First-principles data

DFT-r2SCAN run on cubic Ru₂Si [Fm3̄m] finished: total magnetic moment per formula unit = 0.00 μ_B
DFT (LDA) run on C15 TaCo2 [Fd-3m] finished: total spin moment per formula unit = 0.00 μB
r2SCAN+rVV10 run on trigonal SnSb₄Se₅S₂ [P3̄m1] finished: magnetic moment = 0.00 μB per formula unit
DFT-r2SCAN run on cubic TmNi₄In [F4̄3m] (remark: 4f moments left out) finished: total magnetic moment = 0.00 μB per formula unit
DFT (LDA) run on Ca2CuAgCoO2S2 [I-4m2] (remark: another spin order may be lower) finished: total magnetic moment = 1.73 μB per formula unit
DFT-r2SCAN run on triclinic Ca₁₆CoSi₇O₃₂ [P1] (remark: the magnetic order is undecided) finished: total spin moment per formula unit = 5.00 μB
r2SCAN+rVV10 run on Cu4WSe5 [P-421m] (remark: the magnetic order is undecided) finished: net magnetic moment = 0.24 μB/formula unit
DFT-PBE run on tetragonal PrIr₄B₄ [P4₂/n] (remark: 4f moments left out) finished: magnetic moment = 0.00 μB/formula unit
DFT-r2SCAN run on orthorhombic Sr₂ScCrO₅ [Ima2] (remark: another spin order may be lower) finished: magnetic moment = 3.00 μB/formula unit
DFT-r2SCAN run on trigonal Cu₂ZrS₄ [P3̄m1] finished: total magnetic moment = 0.00 μB per formula unit
r2SCAN+U run on trigonal YCo(BO₃)₂ [P3̄1c] finished: net magnetic moment = 0.00 μB per formula unit
DFT-PBEsol run on orthorhombic Ga₂O₃ (gallium oxide) [Pnma] finished: magnetic moment = 0.00 μB per formula unit
DFT-r2SCAN run on Sr3CaU2N6 [C2/m] finished: magnetic moment = 0.00 μB per formula unit
DFT-r2SCAN run on orthorhombic Co₃Pd₅ [Cmmm] finished: total magnetic moment per formula unit = 7.67 μB
DFT-r2SCAN run on cubic HfOs [Pm3̄m] finished: net magnetic moment = 0.00 μB per formula unit
DFT-r2SCAN run on cubic InTi₇N₈ [Fm3̄m] finished: magnetic moment = 0.00 μB per formula unit
DFT-r2SCAN run on monoclinic Cs₂Ag₃TeBr₃ [P2₁] finished: magnetic moment = 0.00 μB per formula unit
DFT-r2SCAN run on tetragonal CoCuGa₂ [P4/mmm] finished: net magnetic moment = 0.00 μB per formula unit
r2SCAN+rVV10 run on monoclinic Ba₆(Te₂O₆)(TeO₃)₂Br₄ [C2/m] finished: magnetic moment = 0.00 μB/formula unit
B3LYP run on triclinic Pb₇BiZr₈O₂₄ [P1] (remark: the magnetic order is undecided) finished: total spin moment per formula unit = 1.00 μB
r2SCAN+U run on trigonal KHgCrF₆ [P3̄1c] finished: magnetic moment = 0.00 μB/formula unit
HSE06+D3 run on monoclinic Na₃WN₃ [Cc] finished: total magnetic moment = 0.00 μB/formula unit
DFT-PBE run on rhombohedral NdMg₃ [R3̄m] (remark: 4f moments left out) finished: magnetic moment = 0.00 μB/formula unit
DFT-r2SCAN run on monoclinic BaAuBO₃ [P2₁/m] finished: total magnetic moment per formula unit = 0.00 μB